- Mg4Ir2AlSi (P-6m2): DFT (r2SCAN) Ir 5d orbital occupancy per atom 8.5, occupied Ir 5d band centre relative to E_F -2.83 eV, Al 3p orbital occupancy per atom 2.6, occupied Al 3p band centre relative to E_F -3.23 eV, Si 3p orbital occupancy per atom 3.4, occupied Si 3p band centre relative to E_F -3.61 eV
- RbDy(SO4)2 (Pnna): DFT (r2SCAN) magnitude of the S quadrupole coupling constant 1.10 MHz, highest-frequency S NQR line 0.562 MHz
- DyCo4B (P6/mmm): DFT (r2SCAN) orbital-resolved DOS at E_F for Dy 5d (eV⁻¹ per Dy atom) 0.28, orbital-resolved DOS at E_F for Co 3d (eV⁻¹ per Co atom) 0.62, orbital-resolved DOS at E_F for B 2p (eV⁻¹ per B atom) 0.23
- MnCmO4 (I41/amd): r2SCAN+U shifted to the HSE06 gap refractive index extrapolated to infinite wavelength 2.25, electronic part of the relative permittivity (ε_el) 5.05, index of refraction at 589 nm 2.38, long-wavelength refractive-index anisotropy 0.135, birefringence (λ = 589 nm) 0.148, reciprocal dispersive power 9.9
- film of orthorhombic Ca3SiO(110) on TiO2(110) [P42/mnm]: r2SCAN+rVV10 with HSE06 band edges valence-band offset (Ca3SiO minus TiO2) 3.33 eV, conduction-band offset (Ca3SiO minus TiO2) 0.51 eV
- 1L-WTeSe/1L-PtSSe: r2SCAN+rVV10 with HSE06 band edges (remark: this method failed a lab check: barrier for holes) valence-band offset (PtSSe minus WTeSe) -0.610 eV
- Ca2La2O5 (P-3): PET-MAD, harmonic, on a structure that the potential relaxed and DFT didn't minimum optical mode frequency at Γ from a machine-learning force field (MLFF, imaginary modes negative) 20 cm⁻¹, ω_max(Γ) (MLIP, no LO-TO splitting) 565 cm⁻¹, lowest cell-doubling zone-boundary phonon frequency (MLIP, imaginary modes shown as negative) 12 cm⁻¹, imaginary soft-mode frequency from an ML potential (most negative value, 0 if none) 0 cm⁻¹, phonon ω_max (MLIP) 568 cm⁻¹, average phonon frequency from a machine-learning interatomic potential 263 cm⁻¹
- K3La2ErSe6 (C2/m): hybrid DFT (HSE06) (remark: 4f levels left out) theoretical bandgap 2.9 eV
- Y2Nb3Ge4 (P21/c): DFT (r2SCAN) density of states at the Fermi level 0.47 per eV per atom
- amorphous Al0.72Si0.28O1.64: DFT (r2SCAN) (remark: a learned potential made the glass) static relative permittivity 6.936
- CdB2O2(OH)4 (C2/c): r2SCAN shifted to the HSE06 gap refractive index extrapolated to infinite wavelength 1.66, electronic part of the relative permittivity (ε_el) 2.76, index of refraction at 589 nm 1.67, long-wavelength refractive-index anisotropy 0.012, birefringence (λ = 589 nm) 0.012, reciprocal dispersive power 77
- Ga5Al (I4/mcm): DFT (r2SCAN) reflectivity (450 nm) 88 %, reflectivity (550 nm) 87 %, reflectivity (633 nm) 87 %, reflectivity (650 nm) 88 %
- Ca5TaN5 (Pbcm): DFT (r2SCAN) r2SCAN band gap without spin-orbit coupling 1.98 eV
- YOF (P21/c), O-on-F antisite defect: hybrid DFT (HSE06) acceptor ionization energy (0/1−) 1.41 eV, E_CBM - E(0/1−) 5.25 eV
- Zn7P10 (Fdd2), electrons: r2SCAN + SOC maximum PF/τ at 300 K 7.8 ×10¹⁰ W/(m K² s)
- Ca2MgTe2S (Immm): DFT (r2SCAN) E_f -1.7 eV atom⁻¹
- HfTi4In3 (P4/mmm): DFT (r2SCAN) average Bader volume per Hf atom 20.5 Å3, average Bader volume per Ti atom 14.7 Å3, average Bader volume per In atom 25.3 Å3
- PdPt3Ag2Ga2 (I4mm): DFT (r2SCAN) density of states within about 0.4 eV of the Fermi energy 0.246 states/eV per atom, maximum zone-centre vibrational frequency of the computational cell 224.5 cm⁻¹, alloy formation enthalpy from the P4/mmm parent compounds Pt2AgGa and Pd2AgGa -5.486 meV per atom
- Sr2AgAu3Bi4 (P-4m2): r2SCAN+rVV10 Ag 4d orbital occupancy per atom 9.9, occupied Ag 4d band centre relative to E_F -5.05 eV, Au 5d orbital occupancy per atom 9.7, occupied Au 5d band centre relative to E_F -4.86 eV, Bi 6s orbital occupancy per atom 1.9, occupied Bi 6s band centre relative to E_F -11.25 eV
- ZB InP, H interstitial defect: hybrid DFT (HSE06) E(1+/1−) - E_VBM 1.33 eV, E_CBM - E(1+/1−) 0.03 eV
- r-BN (R3m), T = 600 K: r2SCAN+rVV10 wavenumber below which vibrational modes carry 50% of the heat current 587 cm⁻¹, wavenumber below which vibrational modes carry 90% of the heat current 852 cm⁻¹
- Ru2NbGe (I4/mmm): DFT (r2SCAN) E_f -0.4 eV atom⁻¹
- LaSc2Ge3 (P-1): DFT (r2SCAN) cell volume per atom 22 Å^3/atom
- TmPS (Pnma), T = 600 K: DFT (r2SCAN) a-axis lattice thermal conductivity of a single 100 nm grain 3.1 W m⁻¹ K⁻¹, single-grain lattice thermal conductivity κ_l (b axis, 100 nm grain) 3.4 W m⁻¹ K⁻¹, phonon thermal conductivity in the c direction inside one 100 nm grain 1.2 W m⁻¹ K⁻¹